Calculations on sarcopside Fe3(PO4)2 (P21/c) with r²SCAN+U yield a formation energy of -2.2 eV per atom.

Calculations on CuRuF7 (Imma) with r²SCAN+U yield a formation energy of -1.9 eV per atom.

With r2SCAN, we obtain for Pt3Pd6CaSr2 (R-3m, rhombohedral) a formation energy of -0.6 eV per atom.

Calculations on Pt2Cu2Zn (R-3m) with optB88-vdW (remark: doubtful: it includes the strain energy of another functional's geometry) yield a formation energy of -0.1 eV per atom.